When F3 O1 V1 (phase not stated) is measured, the density is 2.46 g/cm³ (292 K).
Q: What does r²SCAN+rVV10 give for F3 O1 V1 (Cm, no. 8)?
A: The shear modulus G is 21.9 GPa, the modulus of elasticity in tension is 49.7 GPa, the Poisson ratio (ν) is 0.14, the volumetric mass density is 3.40 g cm⁻³, the bulk modulus B is 21.4 GPa and the universal anisotropy is 0.55.

Q: What does r²SCAN+U give for LiCo2P5O15 (Pc)?
A: The shear modulus G is 37 GPa and the modulus of elasticity in tension is 95 GPa.

Task: estimate the r2SCAN result for Ca2RhZn3 (P63/mmc).
Answer: shear modulus G 31.3 GPa, modulus of elasticity in tension 81.5 GPa, Poisson ratio (ν) 0.30, volumetric mass density 5.62 g cm⁻³, bulk modulus B 67.8 GPa and universal anisotropy 0.22

Q: What does r²SCAN+rVV10 give for Bi7 Cs3 (P212121, no. 19)?
A: The shear modulus G is 5 GPa and the modulus of elasticity in tension is 14 GPa.

Q: What does r2SCAN give for Cu9 Ni2 Y3 (Immm, no. 71)?
A: The shear modulus G is 40 GPa and the modulus of elasticity in tension is 108 GPa.

Q: What does r2SCAN give for HfAsS (Immm)?
A: The shear modulus G is 75.1 GPa, the modulus of elasticity in tension is 185 GPa, the Poisson ratio (ν) is 0.23, the volumetric mass density is 8.36 g cm⁻³, the bulk modulus B is 112 GPa and the universal anisotropy is 0.46.

Task: estimate the r2SCAN result for Ti2CrPt (Fm-3m).
Answer: shear modulus G 80.6 GPa, modulus of elasticity in tension 213 GPa, Poisson ratio (ν) 0.32, volumetric mass density 9.83 g cm⁻³, bulk modulus B 202 GPa and universal anisotropy 0.60

Q: What does r2SCAN give for Ca3 Ge1 O9 Si2 (P-1, no. 2)?
A: The shear modulus G is 46.7 GPa, the modulus of elasticity in tension is 120 GPa, the Poisson ratio (ν) is 0.29, the volumetric mass density is 3.19 g cm⁻³, the bulk modulus B is 94.4 GPa and the universal anisotropy is 0.75.

Q: What does r2SCAN give for La2PdPt3Zn4 (P-4m2)?
A: The shear modulus G is 22.5 GPa, the modulus of elasticity in tension is 63.5 GPa, the Poisson ratio (ν) is 0.41, the volumetric mass density is 10.6 g cm⁻³, the bulk modulus B is 114 GPa and the universal anisotropy is 0.33.

Task: estimate the r²SCAN+U result for H2 Mn1 O7 P2 (C2/c, no. 15).
Answer: shear modulus G 33.9 GPa, modulus of elasticity in tension 86.1 GPa, Poisson ratio (ν) 0.27, volumetric mass density 2.96 g cm⁻³, bulk modulus B 59.2 GPa and universal anisotropy 0.99

Q: What does r2SCAN give for Y4Sc3 (I4/mmm)?
A: The shear modulus G is 25.6 GPa, the modulus of elasticity in tension is 64.4 GPa, the Poisson ratio (ν) is 0.26, the volumetric mass density is 3.90 g cm⁻³, the bulk modulus B is 44.0 GPa and the universal anisotropy is 1.8.

Q: What does r2SCAN give for B1 Fe4 Sc1 (P6/mmm, no. 191)?
A: The shear modulus G is 90.3 GPa, the modulus of elasticity in tension is 229 GPa, the Poisson ratio (ν) is 0.27, the volumetric mass density is 6.26 g cm⁻³, the bulk modulus B is 162 GPa and the universal anisotropy is 0.03.

Q: What does r2SCAN give for Al2 O1 Sc6 (Fm-3m, no. 225)?
A: The shear modulus G is 44 GPa and the modulus of elasticity in tension is 112 GPa.

Q: What does r2SCAN give for Al4 Sc1 Ta2 (I4/mmm, no. 139)?
A: The shear modulus G is 90.7 GPa, the modulus of elasticity in tension is 222 GPa, the Poisson ratio (ν) is 0.22, the volumetric mass density is 6.92 g cm⁻³, the bulk modulus B is 132 GPa and the universal anisotropy is 0.32.

Q: What does r2SCAN give for Ge2 La1 Rh5 (Immm, no. 71)?
A: The shear modulus G is 57.4 GPa, the modulus of elasticity in tension is 155 GPa, the Poisson ratio (ν) is 0.35, the volumetric mass density is 9.89 g cm⁻³, the bulk modulus B is 168 GPa and the universal anisotropy is 0.63.

As measured, PtSb2 (Pa-3) has a density of 10.964 g/cm³ (300 K).
Task: estimate the r2SCAN result for pyrite-type PtSb2 (Pa-3, no. 205).
Answer: shear modulus G 70.7 GPa, modulus of elasticity in tension 177 GPa, Poisson ratio (ν) 0.25, volumetric mass density 10.6 g cm⁻³, bulk modulus B 118 GPa and universal anisotropy 0.31

Q: What does r2SCAN give for Ni8 Rh2 Zn1 (C2/m, no. 12)?
A: The shear modulus G is 95.8 GPa, the modulus of elasticity in tension is 250 GPa, the Poisson ratio (ν) is 0.30, the volumetric mass density is 9.79 g cm⁻³, the bulk modulus B is 211 GPa and the universal anisotropy is 0.89.

Task: estimate the r²SCAN+D4 result for Pt2 Sb1 Te2 (P63/mmc, no. 194).
Answer: shear modulus G 34 GPa and modulus of elasticity in tension 88 GPa

Task: estimate the r²SCAN+rVV10 result for AuGeP (Cc).
Answer: shear modulus G 49 GPa and modulus of elasticity in tension 126 GPa

Task: estimate the r²SCAN+rVV10 result for calcium-ferrite-type CaCo2O4.
Answer: shear modulus G 133 GPa and modulus of elasticity in tension 333 GPa

Task: estimate the r2SCAN result for Na3 O12 Rb1 Ta2 W2 (R-3m, no. 166).
Answer: shear modulus G 122 GPa and modulus of elasticity in tension 308 GPa

Q: What does LDA give for orthorhombic ReO2?
A: The shear modulus G is 170 GPa and the modulus of elasticity in tension is 434 GPa.

Task: estimate the r²SCAN+rVV10 result for Au1 Ba4 Rh1 Zn2 (P-6m2, no. 187).
Answer: shear modulus G 5.5 GPa, modulus of elasticity in tension 15.1 GPa, Poisson ratio (ν) 0.37, volumetric mass density 5.42 g cm⁻³, bulk modulus B 18.3 GPa and universal anisotropy 3.3

Q: What does r²SCAN+rVV10 give for As1 Ir1 La4 Se2 (P2/m, no. 10)?
A: The shear modulus G is 29.2 GPa, the modulus of elasticity in tension is 76.7 GPa, the Poisson ratio (ν) is 0.32, the volumetric mass density is 7.15 g cm⁻³, the bulk modulus B is 68.8 GPa and the universal anisotropy is 1.0.